First-principles data

Calculations on rhombohedral Pb5HgSSe5 in R3, rhombohedral with PET-MAD-S 1.6 (machine-learned potential) yield a volume of the conventional unit cell (hexagonal axes, Z = 3) of 1241 Å³ and a volume per atom of 34.46 Å³.